1. Zn$_{6}$Ba$_{2}$Ge$_{3}$ (space group No. 189): r²SCAN unit cell volume (11 atoms) 236.1 Å³, volume per atom 21.46 Å³
2. Cr$_{3}$W$_{2}$N$_{5}$ (space group No. 187): PET-OMat-S (machine-learned potential) unit cell volume (10 atoms) 92.72 Å³, volume per atom 9.272 Å³
3. A15 V3Si (space group Pm-3n): PET-OMat-S (machine-learned potential) conventional cell volume (Z = 2) 103.9 Å³
4. HgMn$_{3}$S$_{3}$Te (space group No. 25): r²SCAN (remark: not the ground state) unit cell volume 202.3 Å³, number of formula units Z 1
5. BeZnSeTe (space group No. 156): r²SCAN unit cell volume (Z = 3) 273.5 Å³
6. Ni$_{2}$MgP$_{2}$ (space group No. 139): r²SCAN volume of the conventional unit cell (10 atoms) 131.0 Å³
7. MoSnS$_{4}$ (space group No. 187): r²SCAN+rVV10 volume of the conventional unit cell 121.0 Å³, number of formula units Z 1, volume per atom 20.17 Å³
8. LuYO$_{3}$ (space group No. 155): PET-OMat-S (machine-learned potential) volume of the conventional unit cell (hexagonal axes) 424.6 Å³, number of atoms in the cell 30, volume per atom 14.15 Å³
9. C$_{8}$H$_{18}$N$_{2}$O$_{4}$ (space group No. 12): HSE06+D3(BJ) volume of the conventional unit cell 526.2 Å³, number of atoms in the cell 64, volume per atom 8.222 Å³
10. MgMnGe (space group P4/nmm): GGA-PBEsol unit cell volume (Z = 2) 94.63 Å³
11. Ni$_{4}$PdPt$_{3}$ (space group No. 99): r²SCAN volume of the conventional unit cell (8 atoms) 104.3 Å³
12. Zn$_{2}$CdMgTeSe$_{3}$ (space group No. 8): r²SCAN unit cell volume 424.7 Å³, number of formula units Z 2
13. MoCaSr$_{2}$O$_{6}$ (space group No. 225): GGA-PBE conventional cell volume 574.6 Å³, number of formula units Z 4, volume per atom 14.36 Å³
14. Hf2PtPd (space group P4/mmm): r²SCAN unit cell volume (4 atoms) 72.52 Å³
15. Cs2SrPb2Se4 (space group C2/m): SevenNet-l3i5 (machine-learned potential) volume of the conventional unit cell (Z = 2) 700.7 Å³, volume per atom 38.93 Å³
16. YPtSn (space group P-62m): r²SCAN cell volume (9 atoms) 194.8 Å³
17. CdTl$_{4}$I$_{6}$ (space group No. 128): r²SCAN+rVV10 unit cell volume (Z = 2) 804.1 Å³
18. AgBi2O3F (space group P21/m): r²SCAN+rVV10 cell volume V (Z = 2) 224.4 Å³
19. LaInZnTeSe2 (space group Pm): MACE-MPA-0 (machine-learned potential) unit cell volume (12 atoms) 395.9 Å³
20. YTh3 (space group Pm-3m): GGA-PBEsol unit-cell volume (4 atoms) 121.9 Å³, volume per atom 30.48 Å³
21. LiMn2FeO6 (space group R3): r²SCAN+U unit cell volume (hexagonal axes) 276.9 Å³, number of atoms in the cell 30
22. AuRb$_{2}$F (space group No. 63): HSE volume of the unit cell 504.5 Å³, number of formula units Z 4
23. Bi5GeS4 (space group I4/m): SevenNet-l3i5 (machine-learned potential) unit-cell volume (20 atoms) 518.3 Å³
24. RhPt$_{2}$CoFe$_{6}$ (space group No. 99): GGA-PBEsol unit cell volume 123.2 Å³, number of atoms in the cell 10